r²SCAN+rVV10 predicts that Pb2Cu(OH)2Br3 (I41/acd) has a unit cell volume of 3146 Å³ and a number of formula units Z of 16.
MACE-MPA-0 (machine-learned potential) predicts that Pd<sub>7</sub>In<sub>3</sub> (C2/m, no. 12) has a cell volume V of 337.9 Å³, a number of atoms in the cell of 20 and a volume per atom of 16.89 Å³.
MS-PBEl predicts that TiIrCoCu (F-43m, no. 216) has a cell volume (Z = 4) of 209.4 Å³.
r²SCANh predicts that ZrGe<sub>8</sub>Si<sub>15</sub>S<sub>48</sub> (P1, no. 1) has a cell volume of 1664 Å³ and a number of atoms in the cell of 72.